Computed values

* Mo(110) on VC(110) (rock salt structure): r2SCAN+rVV10 interfacial distance 1.59 Å
* TiAl(101) on BeAl2O4(100) (olivine structure): r2SCAN+rVV10 interfacial distance 2.05 Å
* Cu(111) on a Pb-terminated PbTiO3(100) (tetragonal perovskite structure) substrate: r2SCAN+rVV10 interfacial distance 2.40 Å
* Sn(100) on a CaMoO4(112) (scheelite structure) substrate: r2SCAN+rVV10 interfacial distance 2.05 Å